DFT results

Within r²SCAN, the (001) scheelite-type lanthanum arsenate surface (terminated by 2 O, with LaAs beneath, from the bulk band edges) is found to have a surface electron affinity of 2.5 eV.

LaCr4Al8 (space group I4/mmm) was studied in r²SCAN, where its largest spin moment within a sphere equals 3.02 μB and its best other order less best altermagnet equals -191 meV per magnetic atom.

Within r2SCAN+rVV10 and r2SCAN, InGaAsP (space group R3m) is found to have a mean longitudinal polar phonon of 36 meV.

Ti2NbPd (space group P4/mmm) was studied in r2SCAN+rVV10, where its formation energy equals -0.3 eV per atom.

Within r2SCAN+U shifted to the HSE06 gap, Li3MnV(PO4)2F2 (space group P-1) is found to have a refractive index at long wavelengths of 1.68, an electronic permittivity of 2.81, a refractive index at 589 nm of 1.72, a birefringence at long wavelengths of 0.141, a birefringence at 589 nm of 0.214 and a Abbe number of 10.

Within r2SCAN+rVV10, the Tl(0001)/Ti-terminated Ti2AlN(0001) interface is found to have a work of separation of 2.34 J/m², a work of adhesion (at most twice the metal's surface energy) of 0.94 J/m², a contact angle of 0 degrees and a spacing of 2.43 Å.

Li6In3Sn (space group P2_1/m) was studied in phonons alone in r2SCAN, at 300 K, where its mean free path of electrons at 300 K in r2SCAN equals 6.6 nm.

Within r²SCAN, InGa6P3As4 (space group R3m) ((0001) in-plane biaxial strain of +1%) is found to have an electron effective mass of 0.12 electron masses.

Fe3GaSn2 (space group P6/mmm) was studied in r²SCAN, where its volume equals 17 Å³ per atom.

Within r2SCAN+rVV10 with HSE06 band edges, F-43m ZnSe(100) on Fdd2 Sr3P4(100), fit 3 is found to have a valence offset (film less substrate) of -1.08 eV and a conduction offset (film less substrate) of -0.235 eV.

Sc4In3N7 (space group I4/mmm) (I4/mmm ordering, 19% unlike pairs) was studied in GGA-PBEsol, where its energy relative to the I4mm order equals -18.59 meV/atom.

Within r2SCAN+rVV10, Zn(NH3)2Se4 (space group P2_1) is found to have a volume of 15 Å³ per atom.

KZr(HPO4)(PO4) (space group P2/c) was studied in r²SCAN, where its electrons per atom (filled shells, P 3p) equals 1.0, its band centre from the valence band top (filled shells, P 3p) equals -4.93 eV, its electrons per atom (filled shells, O 2p) equals 5.0 and its band centre from the valence band top (filled shells, O 2p) equals -2.65 eV.

SrBi2HfO6 (space group R3) was studied in r²SCAN, where its energy above hull equals 103 meV/atom, its cohesive energy equals 5.34 eV/atom, its density equals 8.23 g/cm³ and its formation energy with spin-orbit coupling equals -2.271 eV/atom.

Within GGA-PBEsol, ordered Na2AuP0.5Sb0.5 (space group Amm2) is found to have a lowest optical phonon at the zone centre (negative if imaginary) of 41.80 cm⁻¹.

Within r²SCAN, Dy2Pd2Cd (space group P4/mbm) is found to have an interband ε2 (3 eV) of 11 and an interband ε2 (5 eV) of 5.8.

Within r²SCAN, RhNbO4 (space group I41md) is found to have a mean on site force constant (Rh) of 476 N/m, a mean on site force constant (Nb) of 381 N/m and a mean on site force constant (O) of 241 N/m.

orthorhombic InS (space group Pnnm) was studied in an independent-particle absorption spectrum (r2SCAN+rVV10, shifted to HSE06's gap), where its theoretical height of the onset of absorption above the band gap equals 0.62 eV, its birefringence at 589 nm equals 0.609 and its refractive index at 589 nm equals 3.22.

Within r2SCAN+rVV10 shifted to the HSE06 gap, CsSrCuBr4 (space group P2_1/m) is found to have an onset of direct absorption at 1 per μm of 4.36 eV, a theoretical onset above band gap of 0.30 eV, an onset of direct absorption at 10 per μm of 5.48 eV, a direct absorption at 589 nm of 0.00 per μm and an efficiency of an ideal solar cell 0.5 μm thick by direct absorption of 0.0 %.

BaMg5 (space group F-43m) was studied in r²SCAN, where its mean Bader charge (Ba) equals 0.90 e and its mean Bader charge (Mg) equals -0.18 e.

Within r²SCAN, LaPdSi2 (space group Cmcm) is found to have an electrons per atom (filled shells, La 5d) of 2.2, a band centre from the Fermi level (filled shells, La 5d) of -2.54 eV, an electrons per atom (filled shells, La 4f) of 0.2, a band centre from the Fermi level (filled shells, La 4f) of -1.84 eV, an electrons per atom (filled shells, Pd 4d) of 9.2 and a band centre from the Fermi level (filled shells, Pd 4d) of -4.26 eV.

Within r²SCAN, TiMnCo2Pt2Al2 (space group P-4m2) (remark: metallic, and in good metals electrons carry most of the heat) is found to have a bulk over shear modulus of 2.01, a longitudinal sound speed of 5.47 km/s, a transverse sound speed of 2.99 km/s, a mean sound speed of 3.33 km/s, a Debye temperature of 415 K and a minimum lattice thermal conductivity of 1.1 W/(m K).

The 155Gd Mössbauer spectrum of Ra2GdSbO6 (space group Fm-3m) was studied in r²SCAN, where its isomer shift against a source in SmPd3 (Gd) equals 0.50 mm/s and its quadrupole coupling (Gd) equals 0.00 mm/s.

Within r2SCAN shifted to the HSE06 gap, YbMgCdP2 (space group P3m1) is found to have a refractive index at long wavelengths of 3.22, an electronic permittivity of 10.4, a refractive index at 589 nm of 2.98, a birefringence at long wavelengths of 0.280, a birefringence at 589 nm of 0.506 and an onset of direct absorption at 1 per μm of 1.47 eV.

Within GGA-PBEsol, Ba2LaTaO6 (space group C2/m) (at 5 GPa) (remark: without LO-TO splitting) is found to have a highest zone-center phonon of 800 cm⁻¹.

Within HSE06, PtHgF6 (space group R-3) is found to have a lattice constant a of 5.300 Å, a lattice constant c of 14.85 Å, a density of 7.028 g/cm³, a mean distance to the nearest neighbour of 1.986 Å, a shortest distance from F to its first shell of neighbours of 1.939 Å and a longest distance from F to its first shell of neighbours of 1.939 Å. Experimentally, it has a = 5.132 Å (LiSbF6 type) and a density of 7.55 g/cm³ (LiSbF6 type, powder).

Ti on the Cu site (Ti(Cu)) in Cu2TiTe3 (space group C2/m) (4i, frac. coords. 0.05 0 0.15, growth conditions minimizing the defect's E_form) was studied in r2SCAN with HSE06 band edges (remark: further charges may be stable), where its formation energy with Fermi level in mid gap equals 0.94 eV.

Within HSE06, SrB2S4 (space group R-3) is found to have a theoretical band gap of 3.9 eV.

A neutral Mn vacancy (V(Mn)) in Ir2MnGa (space group Fm-3m) (Mn-rich growth conditions) was studied in r²SCAN, where its formation energy equals 1.9 eV.

Within r2SCAN + SOC, holes in FeSn2(CN)6 (space group P-3) is found to have a Seebeck coefficient at 300 K (doping 1e+18 per cm³) of 657 μV/K, a Seebeck coefficient at 300 K (doping 1e+19 per cm³) of 459 μV/K, a Seebeck coefficient at 300 K (doping 1e+20 per cm³) of 272 μV/K and a Seebeck coefficient at 300 K (doping 1e+21 per cm³) of 135 μV/K.

C16H16BrNO4 (space group Cc) was studied in r2SCAN+rVV10 shifted to the HSE06 gap, where its refractive index at 589 nm (at 10° from a) equals 1.63, its refractive index at 589 nm (at 31° from c) equals 1.85 and its refractive index at 589 nm (along b) equals 1.96.

Gd3O4 (space group Pnma) was studied in r²SCAN, where its volume equals 15 Å³ per atom.